sulvanite-type copper tantalum telluride was studied in r2SCAN and r2SCAN+rVV10 (remark: signs depend on the cell's orientation), where its ionic contribution to the electro-optic coefficient r41 equals -0.33 pm/V.
orthorhombic BaZnTe2O7 (Ama2) was studied in r2SCAN (remark: signs depend on the cell's orientation), where its ionic contribution to the electro-optic coefficient r23 equals 0.93 pm/V, its ionic contribution to the electro-optic coefficient r13 equals 0.84 pm/V, its ionic contribution to the electro-optic coefficient r51 equals 0.14 pm/V, its ionic contribution to the electro-optic coefficient r42 equals 0.21 pm/V and its ionic contribution to the electro-optic coefficient r33 equals 1.54 pm/V.
BiAlTeCl4 (I-4) was studied in r2SCAN and r2SCAN+rVV10 (remark: signs depend on the cell's orientation), where its ionic contribution to the electro-optic coefficient r13 equals 3.76 pm/V, its ionic contribution to the electro-optic coefficient r51 equals 2.80 pm/V, its ionic contribution to the electro-optic coefficient r41 equals -1.77 pm/V and its ionic contribution to the electro-optic coefficient r63 equals 1.12 pm/V.